## ZrNiPdSn [F-43m]
r2SCAN meta-GGA results
imaginary part of the interband dielectric function at 3 eV: 14
imaginary part of the interband dielectric function at 5 eV: 11

## YCoIr2Ga4 [R-3m]
r2SCAN meta-GGA results
ΔHf: -0.55 eV per atom

## SrLa2Al3O9 [P-3m1], (10-11) surface
r2SCAN meta-GGA results
surface energy σ: 1.26 J m⁻²

## In2GaAlSb4 [Amm2]
r2SCAN meta-GGA results
atomic volume: 32.1 Å³ per atom

## CsV2Br6 [C2/m]
r2SCAN+U+rVV10 results
V 3d partial density of states at the Fermi level per eV per V atom: 1.50
Br 4p partial density of states at the Fermi level per eV per Br atom: 0.11

## CsNa2Li4B7O14 [P-1]
r2SCAN meta-GGA results
C45: -2.9 GPa
C46: -1.8 GPa
C56: 0.2 GPa

## Li2Fe2Mo3O12 [Pbcn]
r2SCAN+U results
modulus of rigidity (G): 22 GPa
E: 60 GPa

## Sc2VAsO8 [Amm2]
G0W0+BSE results
lowest direct exciton binding energy: 1.251 eV
energy of the lowest optically active exciton: 4.493 eV
reflectivity R(λ = 589 nm): 11.07 %
optical constant n at 589 nm: 1.997

## Nb2FeNiSn2 [I-42d], 57Fe Mössbauer spectrum
r2SCAN meta-GGA results
Fe Mössbauer isomer shift with respect to α-iron: -0.14 mm/s
quadrupole splitting ΔEQ of Fe: 0.15 mm/s
principal component of the electric field gradient at the iron site: 0.87 ×10²¹ V/m²
EFG asymmetry (Fe): 0.00

## IrGe4(0001) deposited on HfS2(0001)
r2SCAN+rVV10 results
remark: this method failed a lab check: work of separation
interface separation energy: 0.80 J m⁻²

## Ag2CuAsSe4 [I-4]
r2SCAN+rVV10 results
magnetic moment: 0.00 μ_B/atom

## Fe(C3H6O)2(SCN)2 [P-1]
r2SCAN+rVV10 results
C11: 51.1 GPa
C12: 5.5 GPa
C13: 8.2 GPa
C22: 20.5 GPa
C23: 9.1 GPa
C33: 20.3 GPa

## SrCaAu2As2 [P-3m1]
HSE06 hybrid DFT results
calculated bandgap: 0.00 eV

## AlGa2NAs2 [Imm2]
r2SCAN meta-GGA results
largest Al–ligand distance in the first coordination shell: 2.018 angstrom

## SrZnCdF6 [P312], +2% biaxial strain in the (0001) plane, other dimensions held
DFT-LDA results
strain energy: 5.821 meV atom⁻¹
average in-plane normal stress (+ tensile, − compressive): 3.598 GPa

## Ca3Pt2As4 [C2/m]
r2SCAN meta-GGA results
ωp: 3.42 eV
root mean square (RMS) electron velocity on the Fermi surface: 5.27 ×10⁵ m/s
figure of merit ρ0λ: 25.4 ×10⁻¹⁶ Ω m²
ωp,min: 1.79 eV
ωp,max: 4.67 eV
ρλ along the most favorable axis: 15.6 ×10⁻¹⁶ Ω m²

## Ba2Cu2HfS5 [C2/m]
HSE06+SOC results
number density of carriers of each sign without doping at 600 K: 1.9e+15 per cm³
number density of carriers of each sign without doping at 900 K: 1.3e+17 per cm³

## dinickel silicide (Ni2Si) [Pnma]
BEEF-vdW, with its ensemble's spread results
ΔHf: -0.52 eV per atom
expt.: formation enthalpy -34.1 kcal/mol (orthorhombic, 298 K)

## Fe5AlB2 [I4/mcm]
r2SCAN meta-GGA results
ΔHf: -0.16 eV per atom

## CuB2S4O16 [P-1], (1 0 0) face, terminated by O over O, from the bulk band edges
HSE06 hybrid DFT results
E_vac − E_VBM: 10.39 eV

## SrLa3MgAlO8 [Amm2]
r2SCAN meta-GGA results
electron Fröhlich parameter αe: 2.50
Eb (electron polaron): 152 meV
polaron effective mass m*p (electron): 1.0 m_e
Fröhlich electron-phonon coupling parameter for holes: 4.92
binding energy E_pol of a hole polaron: 303 meV
mean energy of the longitudinal polar phonons: 58 meV

## La2(HPO3)3·2H2O [P-1]
r2SCAN meta-GGA results
remark: without LO-TO splitting
ω_max(Γ): 3780 cm^-1

## Sc4AsTe3 [Cmmm]
r2SCAN meta-GGA results
lattice constant a: 8.261 angstrom
unit-cell edge length b: 11.60 angstrom
c: 4.058 angstrom

## strontium gallium sulfide (SrGa2S4) [Cccm], (0 1 1) face
r2SCAN meta-GGA results
E_vac − E_VBM: 6.66 eV